Simulation summary

Crystal; Space group; Theory; γ [mJ/(mol K²)]
MgCoPtIn; P4/mmm; PBEsol+DMFT; 6.448